DFT results

Formula & Space group & Theory & States at the Fermi level [per eV per atom] \\
\hline
Y2CoC4 & Ibam & r2SCAN meta-GGA & 0.21 \\